{"formula": "V2AlC(0001) (P6_3/mmc) on CaAl4O7(11-1) (C2/c)", "xc": "r2SCAN+rVV10 with HSE06 band edges", "remark": "this method failed a lab check: a barrier's change between two metals on one substrate", "n-SBH [eV]": 1.80, "p-SBH [eV]": 4.08}
{"formula": "CuAl/SiGe(110) interface", "xc": "r2SCAN with HSE06 band edges", "remark": "this method failed its lab check", "n-SBH [eV]": 0.79, "p-SBH [eV]": 0.25}
{"formula": "amorphous Al0.9Ge0.1O1.55 on GaN", "xc": "r2SCAN with hybrid band edges", "remark": "a learned potential made the glass; this method failed a lab check: barrier for electrons", "conduction band offset E_c(Al0.9Ge0.1O1.55) − E_c(GaN) [eV]": 2.622}
{"formula": "Ta0.9Zr0.1O2.45–GaN interface", "xc": "r2SCAN with hybrid band edges", "remark": "a learned potential made the glass; this method failed a lab check: barrier for electrons", "conduction band offset E_c(Ta0.9Zr0.1O2.45) − E_c(GaN) [eV]": 1.199}
{"formula": "Be(0001) (P6_3/mmc) on MgAl2O4(111) (Fd-3m), fit 2", "xc": "r2SCAN+rVV10 with HSE06 band edges", "remark": "this method failed a lab check: a barrier's change between two metals on one substrate", "n-SBH [eV]": 3.83, "p-SBH [eV]": 3.44}
{"formula": "Ta3AlC2(0001) (P6_3/mmc) on LiB3O5(100) (Pna2_1)", "xc": "r2SCAN+rVV10 with HSE06 band edges", "remark": "this method failed a lab check: a barrier's change between two metals on one substrate", "n-SBH [eV]": 3.84, "p-SBH [eV]": 4.58}
{"formula": "Ni5Ga3/β-Ga2O3(001) interface", "xc": "r2SCAN with HSE06 band edges", "remark": "this method failed its lab check", "n-SBH [eV]": 0.92, "p-SBH [eV]": 3.27}
{"formula": "ErSi/InAs(001) interface", "xc": "r2SCAN with HSE06 band edges", "remark": "this method failed a lab check: a barrier's change between two contacts on one III–V crystal; this method failed a lab check: a barrier's change between two nitrides or other such compounds on Si or Ge; 4f levels left out", "n-SBH [eV]": -0.63, "p-SBH [eV]": 0.88}
{"formula": "Fm-3m Ag(111) on R-3c TeO3(0001)", "xc": "r2SCAN+rVV10 with HSE06 band edges", "remark": "this method failed a lab check: a barrier's change between two metals on one substrate", "n-SBH [eV]": -0.103, "p-SBH [eV]": 3.25}
{"formula": "Zr5Al3C(0001) (P6_3/mcm) on BaF2(111) (Fm-3m)", "xc": "r2SCAN+rVV10 with HSE06 band edges", "remark": "this method failed a lab check: a barrier's change between two metals on one substrate", "n-SBH [eV]": 2.40, "p-SBH [eV]": 6.44}
{"formula": "In(101) (I4/mmm) on MgBr2(0001) (P-3m1)", "xc": "r2SCAN+rVV10 with HSE06 band edges", "remark": "this method failed a lab check: a barrier's change between two metals on one substrate", "n-SBH [eV]": 1.29, "p-SBH [eV]": 4.17}
{"formula": "Fm-3m Al(111) on Pbcm PbO(100)", "xc": "r2SCAN+rVV10 with HSE06 band edges", "remark": "this method failed a lab check: a barrier's change between two metals on one substrate", "n-SBH [eV]": 0.934, "p-SBH [eV]": 1.97}
{"formula": "Hf3Si2/O-terminated diamond(001) interface", "xc": "r2SCAN with HSE06 band edges", "remark": "this method failed its lab check", "n-SBH [eV]": 2.80, "p-SBH [eV]": 2.50}
{"formula": "Co2MnGa(111) (Fm-3m) on SnSe2(0001) (P-3m1)", "xc": "r2SCAN+rVV10 with HSE06 band edges", "remark": "this method failed a lab check: a barrier's change between two metals on one substrate", "n-SBH [eV]": 0.22, "p-SBH [eV]": 1.05}
{"formula": "K(110) on top of HfO2(−111) (baddeleyite type)", "xc": "r2SCAN+rVV10 with HSE06 band edges", "n-SBH [eV]": 0.68}
{"formula": "Ag(111) (Fm-3m) on RbNdSe2(0001) (R-3m)", "xc": "r2SCAN+rVV10 with HSE06 band edges", "remark": "this method failed a lab check: a barrier's change between two metals on one substrate; 4f levels left out", "n-SBH [eV]": 2.44, "p-SBH [eV]": 0.0708}
{"formula": "Ag(111) on ZrO2(−111) (baddeleyite structure)", "xc": "r2SCAN+rVV10 with HSE06 band edges", "n-SBH [eV]": 1.44}
{"formula": "P6/mmm MgB2(0001) on R-3c Al2O3(0001)", "xc": "r2SCAN+rVV10 with HSE06 band edges", "remark": "this method failed a lab check: a barrier's change between two metals on one substrate", "n-SBH [eV]": 5.03, "p-SBH [eV]": 3.17}
{"formula": "ScNi2Ga/Ga2AsP(001) interface", "xc": "r2SCAN with HSE06 band edges", "remark": "this method failed its lab check", "n-SBH [eV]": 0.62, "p-SBH [eV]": 1.19}
{"formula": "PtSi/BP(110) interface", "xc": "r2SCAN with HSE06 band edges", "remark": "this method failed a lab check: a barrier's change between two contacts on one III–V crystal; this method failed a lab check: a barrier's change between two nitrides or other such compounds on Si or Ge", "n-SBH [eV]": 1.44, "p-SBH [eV]": 0.51}
{"formula": "Sr5Si3/Si(110) interface, with Pt segregated at the interface", "xc": "r2SCAN with HSE06 band edges", "remark": "this method failed its lab check", "n-SBH [eV]": 0.72, "p-SBH [eV]": 0.40}
{"formula": "NiSb2(110) (Pnnm) on InGaN2(010) (Pmc2_1) [wurtzite (10-10)]", "xc": "r2SCAN+rVV10 with HSE06 band edges", "remark": "this method failed a lab check: a barrier's change between two metals on one substrate", "n-SBH [eV]": 0.11, "p-SBH [eV]": 1.49}
{"formula": "V(110) on CaTiO3(001) (orthorhombic perovskite structure)", "xc": "r2SCAN+rVV10 with HSE06 band edges", "remark": "the interface didn't stay intact", "n-SBH [eV]": -0.03}
{"formula": "NiSi2 on Si(110), with segregated Mo", "xc": "r2SCAN with HSE06 band edges", "remark": "this method failed a lab check: a barrier's change on adding atoms", "n-SBH [eV]": 0.304, "p-SBH [eV]": 0.815}
{"formula": "Mo(110) (Im-3m) on CsBr(110) (Pm-3m)", "xc": "r2SCAN+rVV10 with HSE06 band edges", "remark": "this method failed a lab check: a barrier's change between two metals on one substrate", "n-SBH [eV]": 1.83, "p-SBH [eV]": 3.73}
{"formula": "Mg(10-10) (P6_3/mmc) on Dy2O3(110) (Ia-3)", "xc": "r2SCAN+rVV10 with HSE06 band edges", "remark": "this method failed a lab check: a barrier's change between two metals on one substrate; 4f levels left out", "n-SBH [eV]": 1.05, "p-SBH [eV]": 4.44}
{"formula": "C49-TiSi2(131) contact to Si(111) with interstitial chlorine at the interface", "case": "1.3×10¹⁴ per cm²", "xc": "HSE06 hybrid DFT", "remark": "another sort of site lies lower; a lone dopant may differ; an idealized interface; the same calculation in r2SCAN failed its lab check", "n-type Schottky barrier Φ_Bn [eV]": 0.42, "Schottky barrier height to p-type material, φ_Bp [eV]": 0.73}
{"formula": "W2C(010) (Pbcn) on Ca3PN(110) (Pm-3m)", "xc": "r2SCAN+rVV10 with HSE06 band edges", "remark": "this method failed a lab check: a barrier's change between two metals on one substrate", "n-SBH [eV]": 0.290, "p-SBH [eV]": 1.33}
{"formula": "PrCd(110) (Pm-3m) on K3Sb(10-10) (P6_3/mmc)", "xc": "r2SCAN+rVV10 with HSE06 band edges", "remark": "this method failed a lab check: a barrier's change between two metals on one substrate; 4f levels left out", "n-SBH [eV]": -0.192, "p-SBH [eV]": 1.06}
{"formula": "MnAs(10-10) (P6_3/mmc) on Bi2Al4O9(010) (Pbam)", "xc": "r2SCAN+rVV10 with HSE06 band edges", "remark": "this method failed a lab check: a barrier's change between two metals on one substrate", "n-SBH [eV]": 1.51, "p-SBH [eV]": 2.35}
{"formula": "TiSi2(111) (Fddd) on SrMg2As2(0001) (P-3m1), fit 4", "xc": "r2SCAN+rVV10 with HSE06 band edges", "remark": "this method failed a lab check: a barrier's change between two metals on one substrate", "n-SBH [eV]": 0.807, "p-SBH [eV]": 1.05}
{"formula": "Pd(111) (Fm-3m) on Lu2Sn2O7(110) (Fd-3m)", "xc": "r2SCAN+rVV10 with HSE06 band edges", "remark": "this method failed a lab check: a barrier's change between two metals on one substrate", "n-SBH [eV]": 1.68, "p-SBH [eV]": 2.77}